r²SCAN predicts that a dilute Sb impurity in ordered Ta0.25Nb0.75C (space group No. 65) has an antimony heat of solution of 4.78 eV, a Sb solution enthalpy at saturation of 4.78 eV and a ΔV per Sb atom of 5.0 Å3.